Computed values

Compound & Space group & Theory & Result \\
\hline
Sr₃GeS & Pm-3m, No. 221 & MACE-MPA-0 (machine-learned potential) & volume of the unit cell (Z = 1) 178.7 Å³ \\
CsBi & P21/c & r2SCAN+rVV10 & volume of the unit cell (Z = 16) 1543 Å³ \\
NbS2 & P63/mmc & rVV10 & volume of the unit cell 236.6 Å³; number of formula units Z 4 \\
Sn₂SSe & Pmn2₁, No. 31 & rev-vdW-DF2 & volume of the unit cell (8 atoms) 208.3 Å³; volume per atom 26.04 Å³ \\
Ni₂PtCu₃ & R-3m, No. 166 & DFT-r2SCAN & volume of the unit cell (hexagonal axes) 428.4 Å³; number of atoms in the cell 36 \\
Hf₃ZrO₆ & Cmm2, No. 35 & DFT (LDA) & volume of the unit cell (20 atoms) 212.2 Å³; volume per atom 10.61 Å³ \\
MgCd₃S₂Se₂ & R3m, No. 160 & WC & volume of the unit cell (hexagonal axes) 633.6 Å³; number of atoms in the cell 24 \\
CaCd4Te5 & P3m1 & DFT-PBEsol & volume of the unit cell (20 atoms) 715.4 Å³; volume per atom 35.77 Å³ \\